spinel Ni$_{2}$GeO$_{4}$; PBEsol+U (remark: other calculations of this phase find no net moment); total magnetic moment per formula unit: 4.00 μB
AlThSbO$_{6}$ (P$\bar{3}$1c, trigonal); HSE; total magnetic moment per formula unit: 0.00 μB
KYTi$_{2}$Te$_{6}$ (P$\bar{3}$1m, trigonal); r²SCAN+rVV10; total magnetic moment per formula unit: 0.00 μB
CoPd$_{2}$Ni$_{2}$ (I4mm, tetragonal); HSE (remark: another spin order may be lower); total magnetic moment per formula unit: 4.58 μB